Crystal, Symmetry, Theory, Remark, Result
vacancy-ordered double perovskite Rb2SnCl6, -, rev-vdW-DF2, -, unit cell volume (Z = 4) 1035 Å³
TaNb3B4, #8, PET-OMat-S (machine-learned potential), -, unit cell volume 184.3 Å³; number of formula units Z 2
TlIn3S5, #12, PBE, -, volume of the unit cell (36 atoms) 907.6 Å³
Mn4CuC2As, #187, HSE06, doubtful, cell volume V (Z = 1) 99.55 Å³
BaSr2Mg, #99, r2SCAN, -, unit cell volume (4 atoms) 197.6 Å³; volume per atom 49.40 Å³
Pt3Cu, #166, PET-OMat-S (machine-learned potential), -, "unit cell volume (hexagonal axes, Z = 3) 177.2 Å³"
Mg2Zn2HfSnO8, #12, r2SCAN, -, conventional cell volume 323.4 Å³; number of atoms in the cell 28; volume per atom 11.55 Å³
Al6PAs5, C2, PBEsol, -, conventional cell volume 538.1 Å³; number of formula units Z 2
InP, #136, MACE-MPA-0 (machine-learned potential), -, volume of the unit cell (8 atoms) 224.0 Å³
CaMnP4O12, #15, r2SCAN+U, -, cell volume (Z = 4) 964.1 Å³
Cu2ZnSnS4, #82, PBEsol, -, volume of the conventional unit cell 311.0 Å³; number of formula units Z 2
Nb4Se3S, #187, r2SCAN, -, volume of the unit cell 139.5 Å³; number of formula units Z 1; volume per atom 17.44 Å³
NaIH6, #166, HSE06, -, "unit cell volume (hexagonal axes, 24 atoms) 455.9 Å³"
Au2ZnSnS4, #82, PBEsol, -, cell volume V (Z = 2) 354.8 Å³; volume per atom 22.18 Å³
ScGaAl2N4, P2/m, PBE, -, unit-cell volume 76.55 Å³; number of atoms in the cell 8
cubic perovskite PbTiO3, -, PET-MAD-S 1.6+D3(BJ) (machine-learned potential), -, unit cell volume (5 atoms) 60.28 Å³; volume per atom 12.06 Å³
hexagonal TaB2, -, r2SCAN, -, conventional cell volume (3 atoms) 27.43 Å³
Sc3HfN4, Cmmm, MS1, -, unit cell volume (Z = 2) 184.0 Å³
Ni2MgGe, #225, PBE, -, volume of the unit cell 211.8 Å³; number of atoms in the cell 16
Mg2ZnO3, #12, rigid-ion Morse (force field), -, unit cell volume (24 atoms) 224.8 Å³
SrNbVO6, #19, r2SCAN+rVV10, -, unit cell volume (Z = 4) 471.6 Å³; volume per atom 13.10 Å³
CdIn2SiO6, R3, WC, -, unit cell volume (hexagonal axes) 348.1 Å³; number of atoms in the cell 30; volume per atom 11.60 Å³
ZrTa5Si4, P4/m, PBEsol, -, conventional cell volume (Z = 1) 158.5 Å³
C6H4O2NBr, #2, r2SCAN+rVV10, -, unit cell volume (Z = 2) 315.8 Å³
Ca3AgSn2, #123, r2SCAN, -, conventional cell volume (6 atoms) 162.1 Å³
PtGa15Sn8O32, P1, r2SCAN, -, unit cell volume 833.3 Å³; number of formula units Z 1
WMnFeAl, F-43m, BEEF-vdW, -, unit cell volume (Z = 4) 201.8 Å³
ordered In0.5Al0.5Bi, #8, PBEsol, -, cell volume 279.1 Å³; number of atoms in the cell 8
VSiC2, #186, PET-OMat-S (machine-learned potential), -, unit cell volume 88.56 Å³; number of atoms in the cell 8; volume per atom 11.07 Å³
Y2LuScO6, #146, PBE, -, unit cell volume (hexagonal axes) 409.3 Å³; number of atoms in the cell 30
InGa4P5, #119, r2SCAN, -, unit cell volume 425.7 Å³; number of formula units Z 2
V12Al3Sn, #202, HISS, -, volume of the unit cell (64 atoms) 881.6 Å³; volume per atom 13.77 Å³